## KLaSe2 in P63/mmc, No. 194
r²SCAN+rVV10 results
calculated minimum vertical gap between the valence and conduction bands: 2.85 eV

## sodium cerate in C2/m, No. 12
HSE06 results
calculated minimum vertical gap between the valence and conduction bands: 4.34 eV